Computed values

Zr₄Ga₃Ge [#25] | r2SCAN meta-GGA | electrical resistivity due to phonon scattering at 300 K in the direction of highest conductivity (r²SCAN plus any spin-orbit coupling correction): 12.97 μΩ-cm